Calculations on Pmmm KAuO2(011) on Fm-3m MgO(100), fit 2 with r2SCAN+rVV10 with HSE06 band edges yield a valence band step from MgO to KAuO2 of -0.0967 eV and a conduction band step from MgO to KAuO2 of -3.89 eV. Calculations on C32H36N8O2Tl2 [P-1] with r2SCAN+rVV10 yield a ΔE_f of -0.01 eV/atom. Calculations on n-type carriers in HgMgSi2P4 [I-4] with HSE06 + spin-orbit coupling yield a Seebeck coefficient α for a doping density of 1e+18/cm³ at 300 K of -408 uV/K, a Seebeck coefficient α for a doping density of 1e+19/cm³ at 300 K of -216 uV/K, a Seebeck coefficient α for a doping density of 1e+20/cm³ at 300 K of -82 uV/K and a Seebeck coefficient α for a doping density of 1e+21/cm³ at 300 K of -42 uV/K. Calculations on CuGa2PSe2 [I-4m2] (on the lattice of CuGa2AsSe2) with DFT (PBEsol) yield a calculated E_gap of 0.00 eV. With DFT (PBEsol), we obtain for Nb2Ag [I4/mcm] a calculated E_gap of 0.00 eV. With DFT (r2SCAN), we obtain for Ba(N3)Cl [P21/m] a vib. free energy (50 K) of 79 meV/atom, a vib. free energy (100 K) of 76 meV/atom, a vib. free energy (200 K) of 60 meV/atom, a vib. free energy (298 K) of 35 meV/atom, a vib. free energy (600 K) of -76 meV/atom and a vib. free energy (1000 K) of -276 meV/atom. Calculations on Ca6SbSe4 [Cmcm] with r2SCAN+rVV10 yield a ΔE_f of -1.94 eV/atom. Calculations on B4TeSe3S4 [P1] with PET-MAD-S 1.6+D3(BJ) (machine-learned potential) yield a ΔE_f of -0.28 eV/atom. With DFT (r2SCAN), we obtain for Zn4Th [I4/mmm] an ε″ (interband, 0.5 eV) of 53, an ε″ (interband, 0.75 eV) of 31, an ε″ (interband, 1 eV) of 28, an ε″ (interband, 1.25 eV) of 24, an ε″ (interband, 1.5 eV) of 22 and an ε″ (interband, 2 eV) of 20. With r2SCAN+U+rVV10, we obtain for MnBa2I6 [P21/c] an AFM–PM transition temperature T_N of 2.2 K, a mean-field critical temperature of 3.1 K, a Weiss temperature θ_W of -4.6 K, an energy span of the magnon dispersion of 0.40 meV, a speed of the fastest magnons of 0.33 km/s and a lowest magnon velocity of 0.15 km/s. Calculations on Pt5MnNb4 [P4/mmm] with DFT (r2SCAN) yield a plasma energy ħω_p of 4.85 eV, a Fermi-surface rms average of v_F of 5.93 ×10⁵ m/s, a product of resistivity and mean free path of 13.7 ×10⁻¹⁶ Ω m², a minimum plasma energy ħω_p of 2.77 eV, a max. plasma freq. of 5.61 eV and a resistivity scaling figure of merit ρλ for the best axis of 10.6 ×10⁻¹⁶ Ω m². Calculations on Cu7Hg [Fm-3m] with MACE-MPA-0 (machine-learned potential) yield a mean atomic volume of 13.2 Å3/atom. Calculations on FeMnF5 [Cmcm] with r2SCAN+U yield a mean atomic volume of 13.4 Å3/atom. Calculations on BiAu6In3Sb2 [P1] with HISS+SOC yield a calculated E_gap of 0.00 eV. With r2SCAN+rVV10 and HSE06, we obtain for neptunyl fluoride (NpO2F2) [R-3m] a highest polar LO phonon frequency of 1071 cm⁻¹. Calculations on Au2KCs3Sb2 [Pm] with hybrid DFT (HSE06) yield a calculated E_gap of 1.51 eV. Calculations on Mn2Ca3O7 [Cmcm] with r2SCAN+U yield an average QTAIM charge of Ca of 1.59 e, an average QTAIM charge of Mn of 2.02 e and an average QTAIM charge of O of -1.26 e. With DFT (r2SCAN), we obtain for the (1 0 1) surface of hardystonite (ZnCa2Si2O7) (top layer O (out of 3 O), then Ca, 2 O (out of 3 O) and Si, from the bulk band edges) a surface EA of 1.84 eV. With DFT (r2SCAN), we obtain for Au8CuIn2 [Immm] a lattice constant a of 3.918 Å, a cell length b of 8.487 Å, a lattice constant c of 12.19 Å, a ρ of 15.31 g/cm³, a nearest-neighbor distance averaged over all atoms of 2.809 Å and a shortest interatomic distance of 2.760 Å. With r2SCAN shifted to the HSE06 gap + spin-orbit coupling, we obtain for Bi3Li2KS6 [C2/m] a calculated E_onset − E_g of 0.33 eV, a lowest photon energy with direct absorption coefficient α_dir ≥ 10 μm⁻¹ of 2.28 eV, an absorption coefficient at 589 nm from direct transitions of 4.9 per μm and a η_max of an ideal 0.5 μm thick solar cell (direct transitions only) of 22.0 %. With DFT (r2SCAN), we obtain for infinite-layer CuSrO2 [P4/mmm] a splitting between the top valence band and the next same-spin band of 0.98 eV. With r2SCAN + spin-orbit coupling, we obtain for Rh9NiFe2 [P4/mmm] a nickel orbital moment m_orb for S ∥ c of 0.060 μ_B and an orbital moment of Ni for a-axis magnetisation of 0.068 μ_B. Calculations on aluminum on the beryllium site (Al_Be) in BeMgSi2P4 [I-4] with hybrid DFT (HSE06) yield a donor level (+1/0) above E_v of 1.93 eV and a donor level (+1/0) below E_c of 0.05 eV. Calculations on interfacial aluminum impurity on silicon lattice sites, TiN(001) on Si(001) (1.35×10¹⁴ per cm²) with hybrid DFT (HSE06) (remark: a coarse k-mesh; an idealized interface; the same calculation in r2SCAN failed its lab check) yield a Schottky barrier height change for electrons relative to the clean interface of 0.19 eV. Calculations on ilmenite-type MnSnO3 [R-3] with derived from the RPA on the spins' coupling (on r2SCAN+U's orbitals) yield an E_FM − E_AFM for the lowest antiparallel configuration (RPA) of 12 meV per magnetic atom. Calculations on a neutral Ga vacancy (site 1 of 4) in Ga4TeS3 [P3m1] (32-atom cell, from the pure elements) with r2SCAN+D3(BJ)-ATM yield a formation energy E_f of 3.11 eV. With DFT (PBEsol), we obtain for LaCdPS [R-3m] a bulk modulus of 66 GPa. With DFT (r2SCAN), we obtain for Ge in place of Ga at the interface of Pt(001) on GaAs(001) (1.56×10¹⁴ per cm²) (remark: an idealized interface; this method failed its lab check on Si and Ge) an energy at the Ga site in bulk GaAs relative to the main interface site of 1.22 eV, a dopant energy when replacing gallium in the seventh atomic layer on the GaAs side, referenced to the principal interface site of 0.95 eV, a solute energy measured from the principal interface site (substitutional for Ga, third GaAs atomic plane) of 0.37 eV and an energy with respect to the main interfacial site when replacing gallium in the first atomic layer of GaAs of 0.00 eV. Calculations on Ga6NiY [P4/mmm] with DFT (r2SCAN) yield a mean atomic volume of 17.2 Å3/atom. Calculations on Be2PtZr2 [P4/mbm] with DFT (r2SCAN) yield a Zr 4d partial density of states at the Fermi level per eV per Zr atom of 0.91 and a Pt 5d partial density of states at the Fermi level per eV per Pt atom of 0.23. Calculations on AlTiCu2 [Fm-3m] with DFT (r2SCAN) yield an electron–phonon coupling constant λ of 0.28, a Σλ_ν/λ for the three lowest phonon branches (ν = 1–3) of 52 %, a superconducting critical temperature T_c of 0.00 K, an anisotropic superconducting transition temperature of 0.00 K, a phonon-enhanced Sommerfeld coefficient of 4.9 mJ/(K² mol of formula units) and a sum of the spin-up and spin-down DOS at the Fermi energy of 0.40 per eV per atom. With LAK, we obtain for a neutral vacancy on the titanium sublattice (V_Ti) in MoTiN [P4/nmm] (24-atom cell) a density of states N(E) averaged over approximately E_F ± 0.4 eV of 0.473 states/eV per atom.